Computed values

r²SCAN gives AuLaSi (P6$_3$/mmc, No. 194) a ratio of absorption cross-section to particle volume for a small sphere suspended in water at wavelengths of 400 to 700 nm of 17 μm²/μm³ and a ratio of absorption cross-section to particle volume for a small sphere suspended in water at wavelengths of 700 to 1350 nm of 6.2 μm²/μm³.
r2SCAN+U+rVV10 predicts that scheelite-type EuMoO$_4$ has a maximum local magnetic moment of 6.45 Bohr magnetons, a magnetization of 1.01 T, a magnitude of the spin polarisation P at the Fermi energy of 100 % and an E(lowest non-FM order) − E(FM) of 11 meV per magnetic atom.